DFT results

AcPuO5 (space group Immm) | r2SCAN meta-GGA | hole effective mass along c 0.87 m₀ | effective hole mass parallel to a 4.1 m₀ | effective hole mass parallel to b 8.7 m₀
AlNbVO6 (space group P4_2nm) | r2SCAN+U | effective mass of holes in the a–b plane 6.8 m₀ | hole effective mass along c 5.5 m₀
K2NpI4Cl2 (space group C2/m) | r2SCAN+rVV10 | effective hole mass parallel to b 1.7 m₀ | hole effective mass mh* at 9° from the (001) normal 1.7 m₀ | hole effective mass at 9 degrees from the crystallographic a direction 18 m₀
Cs2IBr (space group R-3m) | r2SCAN+rVV10 | effective mass of holes in the a–b plane 3.9 m₀ | hole effective mass along c 14 m₀
Cs3Rb4KCl8 (space group R-3m) | r2SCAN+rVV10 | effective mass of holes in the a–b plane 5.2 m₀ | hole effective mass along c 5.6 m₀
TlSnBrF2 (space group P21/m) | r2SCAN+rVV10 | hole effective mass at 16 degrees from the crystallographic a direction 0.92 m₀ | hole effective mass mh* at 16° from the (001) normal 1.7 m₀ | effective hole mass parallel to b 1.8 m₀
Li3Zr4F19 (space group P-1) | r2SCAN meta-GGA | effective hole mass parallel to a 1.9 m₀
CoP2O7 (space group P-1) | r2SCAN+U | hole effective mass along a direction 11° from [011] 4.4 m₀ | mh at 15° to the (100) plane normal 7.8 m₀
Ag2SiTe2Se (space group Cmc2_1) | r2SCAN+rVV10 | effective hole mass parallel to a 0.36 m₀ | hole effective mass along c 0.98 m₀ | effective hole mass parallel to b 1.5 m₀
C18H28N4O2S2Si (space group P-1) | r2SCAN+rVV10 | hole effective mass along a direction 23° from [1−11] 5.5 m₀ | hole effective mass along a direction 13° from [011] 10 m₀ | hole effective mass at 20 degrees from the crystallographic a direction 10 m₀
K2Cd3F8 (space group C2/m) | r2SCAN meta-GGA | hole effective mass along c 3.5 m₀ | effective hole mass parallel to b 8.5 m₀
C10H7Cl2NO (space group P-1) | r2SCAN+rVV10 | hole effective mass at 4 degrees from the crystallographic a direction 1.9 m₀ | hole effective mass along a direction 23° from [111] 7.5 m₀
Ta2Rh2InSb (space group I-42d) | r2SCAN meta-GGA | effective mass of holes in the a–b plane 0.37 m₀ | hole effective mass along c 2.5 m₀
Tl2GeSe3 (space group P-1) | r2SCAN+rVV10 | hole effective mass along a direction 15° from [10−1] 0.46 m₀ | hole effective mass along a direction 9° from [101] 0.73 m₀ | hole effective mass at 9° from the normal to the ac plane 6.3 m₀
Zn2NiTa2O8 (space group C2/c) | r2SCAN+U | hole band mass in a direction inclined at 17° to [001] 2.8 m₀ | effective hole mass parallel to b 3.0 m₀ | mh at 17° to the (100) plane normal 4.3 m₀
sodium hydroxide (NaOH) (space group P2_1/m) | r2SCAN+rVV10 | effective hole mass parallel to b 0.88 m₀ | hole effective mass mh* at 12° from the (001) normal 4.9 m₀ | hole effective mass at 12 degrees from the crystallographic a direction 24 m₀
Np(OH)2Cl (space group P2_1/m) | r2SCAN meta-GGA | hole effective mass at 6 degrees from the crystallographic a direction 48 m₀
SrMgHgF6 (space group P-31c) | r2SCAN meta-GGA | effective mass of holes in the a–b plane 17 m₀ | hole effective mass along c 28 m₀
Ca(AsF6)(BF4) (space group Pnma) | r2SCAN meta-GGA | effective hole mass parallel to b 9.0 m₀
BiGaSnO5 (space group C2/c) | r2SCAN meta-GGA | hole effective mass along a direction 16° from [101] 0.93 m₀ | effective hole mass parallel to b 1.9 m₀ | hole effective mass along a direction 11° from [10−1] 13 m₀
Ac2PaPuN6 (space group P2_1/c) | r2SCAN meta-GGA | hole effective mass at 2 degrees from the crystallographic a direction 1.1 m₀ | hole effective mass mh* at 2° from the (001) normal 1.4 m₀ | effective hole mass parallel to b 1.5 m₀
KAlTi2O6 (space group C2/c) | r2SCAN meta-GGA | hole effective mass perpendicular to the bc plane 2.2 m₀ | effective hole mass parallel to b 6.3 m₀ | hole effective mass along c 7.4 m₀
C15H15N5O4 (space group P-1) | r2SCAN+rVV10 | hole effective mass along a direction 6° from [110] 4.8 m₀ | hole effective mass at 14 degrees from the crystallographic a direction 37 m₀
Rb3Y2PuTe6 (space group C2/m) | r2SCAN+rVV10 | effective hole mass parallel to b 2.1 m₀ | hole effective mass at 5 degrees from the crystallographic a direction 4.6 m₀ | hole effective mass mh* at 5° from the (001) normal 24 m₀